First-principles data

Ca6Se5 (C2/m)
functional: r2SCAN+rVV10
bulk over shear modulus: 1.44
longitudinal sound speed: 5.05 km/s
transverse sound speed: 3.03 km/s
mean sound speed: 3.35 km/s
Debye temperature: 330 K
minimum lattice thermal conductivity: 0.68 W/(m K)

La3CoAl2O9 (P-3m1)
functional: r2SCAN+U
bulk over shear modulus: 1.52
longitudinal sound speed: 7.65 km/s
transverse sound speed: 4.53 km/s
mean sound speed: 5.02 km/s
Debye temperature: 675 K
minimum lattice thermal conductivity: 1.9 W/(m K)